We ran DFT-r2SCAN on CdCe2O2Se2 in P4_2/nmc (T/K = 600) and found that its median mean free path Λ of thermal energy carriers is 7.3 nm, its thermal-conductivity-weighted median phonon group velocity is 2.2 km/s and its median phonon lifetime (heat-carrying modes) is 4.4 ps.
We ran GW (G0W0@r²SCAN) on strontium lanthanum tin oxide (SrLa2SnO6) in R3 (biaxial ε∥ = +2%, (0001) plane) and found that its calculated band gap Eg is 5.18 eV.
When C14H12N4O4 in Pc is calculated with r²SCAN+rVV10, the formation energy from the elements is -0.15 eV atom⁻¹.
We ran PET-MAD-S 1.6 (machine-learned potential) on Cu3AsS4 in P-43m (biaxial ε∥ = -2%, (111) plane) and found that its strain energy per atom is 6.666 meV per atom and its half-trace of the in-plane stress tensor (compression negative) is -3.043 GPa.
When intermetallic MnNi2Pd8 in C2/m is calculated with DFT-r2SCAN, the total magnetic moment per atom is 0.79 μ_B/atom.
When KYS2(10-14) (R-3m) grown on BaTiO3(210) (P4mm), coincidence cell 4 is calculated with r²SCAN+rVV10, the interfacial work of separation is 0.882 J m-2, the shortest nearest-neighbour distance across the interface is 2.27 angstrom and the interface dipole potential is 0.542 eV.
We ran DFT-HSE06 on silver ruthenium oxide (Ag2Ru2O7) in C2/m and found that its calculated min. direct gap is 1.54 eV.
When the (110) surface of Sr2Au2Bi in Cmmm (ending in Sr over Au) is calculated with r²SCAN+rVV10, the E_vac − EF is 2.57 eV.